Simulation summary

According to r2SCAN, URu2Zn (space group P4/mmm) has an E_form of -0.38 eV/atom. According to r2SCAN, Ba2YCu3O6F (space group Pmmm) has an E_form of -2.21 eV/atom.